Simulation summary

With EAM (force field), we obtain for WCu$_{8}$ [I4/mmm, no. 139] (remark: doubtful: it relaxed to a cell whose proportions differ from the given one's by over 8%) a unit cell volume of 236.1 Å³, a number of formula units Z of 2 and a volume per atom of 13.12 Å³. With MACE-MPA-0 (machine-learned potential), we obtain for Ti$_{2}$InN [R-3m, no. 166] a unit cell volume (hexagonal axes) of 175.6 Å³ and a number of formula units Z of 3. Calculations on KBe$_{4}$P$_{3}$ [P4/mmm, no. 123] with r²SCAN yield a volume of the conventional unit cell (8 atoms) of 125.8 Å³ and a volume per atom of 15.73 Å³. With PBE, we obtain for NaIn$_{2}$Sn [P4/mmm, no. 123] a cell volume (4 atoms) of 106.1 Å³. With PBEsol, we obtain for Ag2AuTeSe3Br [Cm] a unit cell volume of 427.2 Å³ and a number of formula units Z of 2. Calculations on Ag2GaCl6 [C2/c] with r2SCAN+rVV10 yield a unit-cell volume of 856.8 Å³, a number of formula units Z of 4 and a volume per atom of 23.80 Å³. With PBEsol, we obtain for Li$_{2}$Mg$_{2}$In [R-3m, no. 166] a cell volume (hexagonal axes, 15 atoms) of 299.7 Å³ and a volume per atom of 19.98 Å³. Calculations on Co$_{3}$PtO$_{6}$ [R3, no. 146] with r2SCAN+U yield a volume of the conventional unit cell (hexagonal axes, 30 atoms) of 298.2 Å³. With BEEF-vdW, we obtain for MoMn$_{2}$Si [C2/m, no. 12] a cell volume (Z = 2) of 97.14 Å³. Calculations on CoIr [P3m1] with MACE-MPA-0 (machine-learned potential) yield a unit cell volume of 52.19 Å³ and a number of formula units Z of 2. Calculations on Li3PO4 [I-42m] with LDA yield a unit-cell volume of 146.2 Å³ and a number of formula units Z of 2. Calculations on SnTe [Pnma] with r2SCAN+rVV10 yield a conventional cell volume of 259.1 Å³, a number of formula units Z of 4 and a volume per atom of 32.38 Å³. With WC, we obtain for Al5N2SbP2 [Cm] a unit cell volume of 339.9 Å³ and a number of formula units Z of 2. With r²SCAN, we obtain for YNi$_{4}$In$_{6}$ [I-42m, no. 121] a unit-cell volume of 418.2 Å³, a number of atoms in the cell of 22 and a volume per atom of 19.01 Å³. Calculations on TaRh$_{3}$ [R-3m, no. 166] with r²SCAN yield a volume of the conventional unit cell (hexagonal axes) of 519.5 Å³ and a number of atoms in the cell of 36. Calculations on WSeTe [Pm, no. 6] with r2SCAN+D3(BJ) yield a conventional cell volume (Z = 2) of 140.9 Å³. Calculations on Hf$_{2}$ZnO [Cmcm, no. 63] with PBEsol yield a unit cell volume of 233.8 Å³ and a number of atoms in the cell of 16. With rVV10, we obtain for CsGdHgSe$_{3}$ [Cmcm, no. 63] a cell volume of 774.0 Å³ and a number of formula units Z of 4. With HSE06, we obtain for Ti$_{2}$NbP [Cmcm, no. 63] a volume of the unit cell (16 atoms) of 245.5 Å³. Calculations on ZrCo3 [P-4m2] with PBE yield a volume of the conventional unit cell of 159.2 Å³ and a number of formula units Z of 3. Calculations on NaTiF4 [Pbcn] with r2SCAN+U yield a unit cell volume (Z = 4) of 316.8 Å³. With PET-OMat-S (machine-learned potential), we obtain for BaNbP$_{2}$ [R-3m, no. 166] a unit cell volume (hexagonal axes) of 273.9 Å³ and a number of atoms in the cell of 12. Calculations on La$_{3}$Pt$_{4}$Zn$_{4}$ [Immm, no. 71] with r²SCAN yield a unit cell volume (22 atoms) of 449.2 Å³ and a volume per atom of 20.42 Å³. With N12, we obtain for La$_{2}$Rh$_{4}$CoBi$_{3}$ [P-4m2, no. 115] a conventional cell volume of 213.7 Å³ and a number of formula units Z of 1.